compound & space group & theory & remark & result & observed \\
\hline
amorphous Ge40S50Te10 & - & r2SCAN & a learned potential made the glass & total dielectric constant (electronic + ionic) 12.3 & - \\
Ga2Ge & Cmce & r2SCAN & - & cell volume per atom 19.9 Å³ per atom & - \\
KGdSiO$_4$ & Pnma, no. 62 & HSE06 & - & theoretical minimum direct energy gap 5.73 eV & - \\
KAgHfTe$_3$ & P2$_1$/m, no. 11 & r2SCAN+rVV10 & - & centroid of the occupied Te 5s PDOS (E$_{VBM}$ = 0) -11.24 eV; occupation n_5p per Te atom 4.7; centroid of the occupied Te 5p PDOS (E$_{VBM}$ = 0) -2.70 eV & - \\
Y6WTe2 & P-62m & r2SCAN+rVV10 & - & N(E$_F$) with SOC 0.78 per eV per atom & - \\
CaInNpCl$_6$ & P-31c, no. 163 & r2SCAN+rVV10 & - & theoretical E$_g$ 1.97 eV & - \\
rock-salt BaSe & Fm-3m & HSEsol & - & zone-center transverse-optic mode frequency ω$_{TO}$ 110 cm-1 & zone-centre TO phonon 100 cm⁻¹ \\
MnNbOF5·4H2O & P2_1 & r2SCAN+rVV10 & - & net magnetization 0.00 Bohr magnetons per atom & - \\